Computed values

## TaSbO5 (I4mm)
DFT (PBE) results
calculated E_gap: 1.92 eV

## WMoO₆ (Pm, monoclinic), (001) biaxial strain, ε = -1.5%
rVV10 results
remark: doubtful
hole effective mass (harmonic mean over directions): 1.745 m_0
elastic strain energy: 5.293 meV per atom

## tetragonal LaVO₄
r2SCAN meta-GGA results
theoretical density: 4.63 g cm⁻³
cohesive energy per atom: 6.60 eV atom⁻¹

## In₂MgZnSi₂N₆ (P1, triclinic), periodic 1/1 multilayer
PET-OMat-S+D3(BJ) (machine-learned potential) results
atomic volume: 12.0 Å³/atom